According to r2SCAN, AuN2SiTi4 (P-6m2) has an unscreened Drude ħω_p of 3.36 eV, a lowest of the three principal unscreened plasma energies of 1.64 eV, a ħω of the lowest plasmon of 15.24 eV, a solar absorptivity of the opaque material of 40 %, a daylight transmission at 10 nm thickness of 22 % and a width of the hyperbolic frequency range of 0.00 eV.
At the r2SCAN level, CrMo (Pm-3m) shows an unscreened Drude ħω_p of 6.50 eV, a ħω of the lowest plasmon of 10.98 eV, a solar absorptivity of the opaque material of 37 %, a daylight transmission at 10 nm thickness of 12 % and a ⟨ε2^inter⟩ (800–2500 nm) of 30.
According to r2SCAN, C2GeSc4Sn (P-6m2) has an unscreened Drude ħω_p of 4.73 eV, a lowest of the three principal unscreened plasma energies of 0.66 eV, a ħω of the lowest plasmon of 13.09 eV, an interband absorption onset energy of 0.44 eV, a LSPR quality factor −ε′/ε″ (λ = 633 nm) of 0.14 and a solar absorptivity of the opaque material of 47 %.
According to r2SCAN, Ba3PdPt (C2/m) has an unscreened Drude ħω_p of 1.94 eV, a lowest of the three principal unscreened plasma energies of 1.63 eV, a ħω of the lowest plasmon of 6.36 eV, a solar absorptivity of the opaque material of 57 %, a daylight transmission at 10 nm thickness of 44 % and a width of the hyperbolic frequency range of 0.00 eV.